With r2SCAN, we obtain for Zr2TaC2 [C2/c] (remark: without LO-TO splitting) a highest zone-center phonon of 655 cm-1.